Calculated properties

CdSiAsP (I212121) / PBEsol, with HSE06's band energies / acoustic-phonon share of the inverse hole mobility 1/μh (nearest 5%): 5 % / hole transport lifetime τtr: 83 fs / hole mobility along the highest-mobility axis (full matrix elements): 520 cm²/Vs / p-type Seebeck coefficient magnitude predicted by that model for 10¹⁸ carriers/cm³: 340 μV/K / hole density-of-states effective mass (HSE06 bands): 0.40 mₑ / weighted hole mobility μ(m*_DOS/me)^(3/2): 90 cm²/Vs
ilmenite-type sodium niobate (R-3, no. 148) / PBEsol, with HSE06's band energies / acoustic-phonon share of the inverse hole mobility 1/μh (nearest 5%): 5 % / hole transport lifetime τtr: 4 fs / hole mobility μh along the tetragonal, trigonal or hexagonal c axis: 1 cm²/Vs / hole mobility along the highest-mobility axis (full matrix elements): 3 cm²/Vs / p-type Seebeck coefficient magnitude predicted by that model for 10¹⁸ carriers/cm³: 780 μV/K / hole density-of-states effective mass (HSE06 bands): 14.83 mₑ